First-principles data

With r²SCAN, we obtain for K₃Na₂RhF₉ [C2/m, monoclinic] a mean-field critical temperature of 2.1 K, a paramagnetic Curie–Weiss temperature of -2.1 K, a bandwidth of spin-wave excitations of 1.1 meV and a maximum spin wave speed c_max of 0.98 km s⁻¹.
With r²SCAN, we obtain for NiRh2 [Cmcm] a mean-field critical temperature of 657 K and a paramagnetic Curie–Weiss temperature of 649 K.
Calculations on CrRuRh2 [Pmm2] with r²SCAN yield a mean-field critical temperature of 1340 K, a paramagnetic Curie–Weiss temperature of -509 K, a bandwidth of spin-wave excitations of 470 meV and a maximum spin wave speed c_max of 140 km s⁻¹.
Calculations on BaLaIn [P4/nmm, tetragonal] with r²SCAN yield a mean-field critical temperature of 396 K, a paramagnetic Curie–Weiss temperature of 396 K and a bandwidth of spin-wave excitations of 644 meV.
Calculations on HgTiI3 [P-6c2] with r2SCAN+U+rVV10 yield a mean-field critical temperature of 434 K, a paramagnetic Curie–Weiss temperature of -470 K, a bandwidth of spin-wave excitations of 215 meV and a maximum spin wave speed c_max of 110 km s⁻¹.
With r²SCAN, we obtain for SrMnN₂ [P2₁/c, monoclinic] a mean-field critical temperature of 999 K, a bandwidth of spin-wave excitations of 345 meV and a maximum spin wave speed c_max of 41 km s⁻¹.